{"formula": "iron germanide Fe13Ge3", "sg": "#221", "xc": "DFT (PBEsol)", "plasma energy (carriers by spin, majority) [eV]": 2.5, "electron phonon coupling lambda (carriers by spin, majority)": 0.22, "transport electron phonon coupling (carriers by spin, majority)": 0.23, "plasma energy (carriers by spin, minority) [eV]": 2.0, "states at Fermi level (carriers by spin, minority) [per eV per atom]": 0.67, "electron phonon coupling lambda (carriers by spin, minority)": 0.61}
{"formula": "ZrTe4", "sg": "P4/mcc", "xc": "DFT (r2SCAN)", "plasma energy (a) [eV]": 1.8, "plasma energy (c) [eV]": 1.4}